First-principles data

HP2-silicon disulfide, B-on-Si substitution, site 4e at 0.06 0.14 0.34 by HSE06 => transition level above valence band (0/-1) 1.03 eV, transition level below conduction band (0/-1) 2.83 eV
HZO in Pc, Ti-Ga pair (Ti_Hf–Ga_Hf), an ordered alloy by r²SCAN (remark: some electrons of Ga_Hf–Ti_Hf(-4) may be the host's own; the host may rearrange around Ga_Hf–Ti_Hf(-4)) => transition level above valence band (-3/-4) 4.79 eV
Ga₄SiO₈ in C2/m, Si interstitial by DD-RSH-CAM => transition level above valence band (0/-1) 6.06 eV, transition level below conduction band (0/-1) 0.26 eV
silver fluorosulfate in P2₁, F-on-O antisite defect, site 2a at 0.06 0.27 0.75 by HSE06 => transition level above valence band (+1/-1) 2.03 eV, transition level below conduction band (+1/-1) 2.37 eV